Computed values

Formula	Symmetry	System	Functional	Result
ZrCoGa	P-62m	-	r2SCAN	E_form -0.53 eV/atom
1T-tin diselenide	P-3m1, #164	nanosheet, 3-layer	PBE+D3(BJ)	cleavage energy Ecl 0.37 J m-2